First-principles data

At the r²SCAN level, LiGdSi$_{2}$ [Pnma, No. 62] shows a V$_{zz}$(Li) of -0.04 ×10²¹ V/m², a V$_{zz}$(Gd) of 11.4 ×10²¹ V/m², an asymmetry parameter of the electric field gradient at Gd of 0.97, a magnitude of C$_{Q}$(Gd) of 350 MHz and a max. NQR freq. (Gd) of 201 MHz.